Within r2SCAN+rVV10, W3TeSe5 (Cm) is found to have a conventional cell volume (Z = 2) of 389.7 Å³. NbW2Mo9 (Immm) was studied in r2SCAN+SOC, where its conventional cell volume equals 380.6 Å³ and its number of atoms in the cell equals 24. Ga2Al2As3P (Pm) was studied in MACE-MPA-0+D3(BJ) (machine-learned potential), where its conventional cell volume equals 176.8 Å³, its number of atoms in the cell equals 8 and its volume per atom equals 22.10 Å³. Within r2SCAN+rVV10, RuPb2H6 (Fm-3m) is found to have a conventional cell volume (36 atoms) of 414.4 Å³. Ti2Cu2Co2ZnAl (P-4m2) was studied in r2SCAN+rVV10, where its conventional cell volume (Z = 1) equals 100.0 Å³. Ti6N (Cmmm) was studied in HSE06 hybrid DFT, where its conventional cell volume (14 atoms) equals 210.5 Å³. Within optB88-vdW, KSbSe2 (P-1) is found to have a conventional cell volume (Z = 4) of 494.4 Å³. Within r2SCAN+rVV10, KBiSn2Br8 (P2/m) is found to have a conventional cell volume (Z = 1) of 426.1 Å³. β-GaS was studied in r2SCAN+D3(BJ), where its conventional cell volume (8 atoms) equals 171.6 Å³. NiCuZn (P4mm) was studied in r2SCAN meta-GGA, where its conventional cell volume equals 69.42 Å³ and its number of atoms in the cell equals 6. Within OFR2, Ti3MoIr2 (Cmmm) is found to have a conventional cell volume (Z = 2) of 177.6 Å³. BaSr2Nb3O9 (P-3m1) was studied in DFT (PBEsol), where its conventional cell volume (Z = 1) equals 197.7 Å³. Within r2SCAN+U, MgV3O8 (P21/c) is found to have a conventional cell volume of 595.7 Å³, a number of formula units Z of 4 and a volume per atom of 12.41 Å³. ordered CsRb0.5KLi0.5Bi (R3m) was studied in r2SCAN meta-GGA, where its conventional cell volume (hexagonal axes) equals 1042 Å³, its number of atoms in the cell equals 24 and its volume per atom equals 43.42 Å³. Within DFT (PBE), Li8VO6 (R-3) is found to have a conventional cell volume (hexagonal axes, Z = 3) of 373.5 Å³ and a volume per atom of 8.301 Å³. C10H12IN3O (P-1) was studied in r2SCAN+rVV10, where its conventional cell volume equals 550.3 Å³ and its number of atoms in the cell equals 54.